DFT results

Pb2STe (space group R-3m) by PET-OMAD-S (machine-learned potential) => volume of the unit cell (hexagonal axes) 353.1 Å³, number of formula units Z 3, volume per atom 29.43 Å³
ordered In₀.₅Al₀.₅S (space group C2/c) by r2SCAN meta-GGA => conventional cell volume 396.3 Å³, number of atoms in the cell 16, volume per atom 24.77 Å³
intermetallic Sr₂PdPt₅Al₄ (space group Cmmm) by HSEsol => unit-cell volume (Z = 2) 427.8 Å³
K2MnS2 (space group Ibam) by r2SCAN meta-GGA => unit cell volume 533.6 Å³, number of atoms in the cell 20
RuCu (space group P4/mmm) by GGA-PBE => volume of the unit cell 26.49 Å³, number of formula units Z 1, volume per atom 13.24 Å³
intermetallic Ti₂Pt₉In (space group P4/mmm) by GGA-PBEsol => cell volume 182.0 Å³, number of atoms in the cell 12, volume per atom 15.16 Å³
intermetallic LaAg₂Zn (space group R3̄m) by r2SCAN meta-GGA => conventional cell volume (hexagonal axes) 271.5 Å³, number of formula units Z 3
LiO2 (space group Pbca) by GGA-PBEsol => unit cell volume 225.6 Å³, number of atoms in the cell 24
Ti (space group P6/mmm) by r2SCAN meta-GGA => unit cell volume (3 atoms) 51.01 Å³, volume per atom 17.00 Å³
sodium magnesium mercury phosphide (Na₂MgHgP) (space group P4/nmm) by r2SCAN+rVV10 => unit cell volume 239.9 Å³, number of formula units Z 2
La6Mg2Ag (space group P-62m) by r2SCAN meta-GGA => volume of the unit cell (Z = 1) 290.3 Å³, volume per atom 32.26 Å³
scandium titanium nitride (ScTi₂N₂) (space group P3̄m1) by r2SCAN meta-GGA => unit cell volume (5 atoms) 60.45 Å³, volume per atom 12.09 Å³
KInO2 (space group R-3m) by r2SCAN meta-GGA => volume of the unit cell (hexagonal axes) 173.7 Å³, number of formula units Z 3, volume per atom 14.48 Å³
Sr2HfTiSe6 (space group P4mm) by PET-MAD-S 1.6 (machine-learned potential) => unit cell volume (10 atoms) 270.9 Å³
AgSi₂As₃ (space group Cc) by GGA-PBEsol => volume of the unit cell 531.0 Å³, number of atoms in the cell 24, volume per atom 22.12 Å³
intermetallic Sc₅Co₂In₄ (space group Pbam) by r2SCAN meta-GGA => unit cell volume (22 atoms) 434.3 Å³, volume per atom 19.74 Å³
intermetallic ScAgIn (space group Pm) by r2SCAN meta-GGA => unit cell volume 62.63 Å³, number of atoms in the cell 3
Ag₂HgSnSe₂S₂ (space group C2) by r2SCAN+rVV10 => cell volume (16 atoms) 413.6 Å³
rubidium cesium niobium oxide (Rb₂CsNbO₄) (space group Ama2) by r2SCAN meta-GGA => cell volume V (32 atoms) 816.0 Å³, volume per atom 25.50 Å³
Na₂Bi₂O₂SSe (space group P4mm) by BLYP => volume of the unit cell 165.9 Å³, number of formula units Z 1, volume per atom 20.74 Å³
InGa4P4Sb (space group R3m) by GFN1-xTB (tight binding) => cell volume (hexagonal axes) 723.5 Å³, number of atoms in the cell 30
tetragonal Ru₂Ge₃ by GGA-PBEsol => unit cell volume 301.0 Å³, number of formula units Z 4
sodium magnesium zinc hydride (Na₂MgZnH₆) (space group R3̄) by r2SCAN meta-GGA => volume of the conventional unit cell (hexagonal axes) 309.9 Å³, number of formula units Z 3
yttrium sulfide (Y₂S) (space group P4/nmm) by MACE-MPA-0 (machine-learned potential) => unit cell volume 154.9 Å³, number of formula units Z 2